Calculated properties

MN15-L gives FeCdC2O6 (R-3, no. 148) a max. atomic spin moment ms of 3.755 μ_B.
r²SCAN shifted to the HSE06 gap predicts that SrP2O6 (C2/c) has a photon energy at which the direct absorption coefficient reaches 1 μm⁻¹ of 8.24 eV, a calculated excess of the optical onset over the energy gap of 0.65 eV, a photon energy at which the direct absorption coefficient reaches 10 μm⁻¹ of 9.04 eV, an absorption coefficient at 589 nm from direct transitions of 0.00 per μm and a theoretical maximum power conversion efficiency of a 0.5 μm thick solar cell from direct absorption of 0.0 %.
r2SCAN predicts that Au2IrLa4 (C2/m, no. 12) has a magnetization of 0.043 T and a spin polarization P at the Fermi energy of 19 %.
r²SCAN with spin–orbit coupling gives negative charge carriers (e⁻) in ThAs2 (Pnma, no. 62) (remark: The undoped crystal's own electrons and holes change the coefficient by 10 μV/K or more up to 10²⁰ per cm³ at 300 K, up to 10²⁰ at 600 K and up to 10²⁰ at 900 K, and the second set's often at heavier doping and lower temperature too. Those values, of which some even have their sign reversed, hang on the overlap, and on giving electrons and holes the same relaxation time. r2SCAN can close a real gap. HSE06 gives these bands no gap) a maximum power factor per unit relaxation time (PF/τ) at 300 K of 4.7 ×10¹⁰ W/(m K² s), a maximum power factor per unit relaxation time (PF/τ) at 600 K of 13 ×10¹⁰ W/(m K² s) and a maximum power factor per unit relaxation time (PF/τ) at 900 K of 20 ×10¹⁰ W/(m K² s).
r2SCAN gives SnBaSb2S6 (P21/m, no. 11) a volume per atom of 26 Å³/atom.
r2SCAN gives ZrHf2N2 (R-3m, no. 166) a stiffness coefficient c11 of 423 GPa, a stiffness coefficient c12 of 100 GPa, a stiffness coefficient c13 of 125 GPa, a stiffness coefficient c33 of 405 GPa, a stiffness coefficient c44 of 134 GPa and a stiffness coefficient c14 of -27.3 GPa.
HSE06 gives ZrSrN2 (R-3m, no. 166) a calculated electronic band gap of 1.2 eV.
r2SCAN predicts that MgCu2 (P63/mmc) has a Cu 3d orbital occupancy per atom of 9.8 and a DOS-weighted average of E − EF over occupied Cu 3d states of -3.14 eV.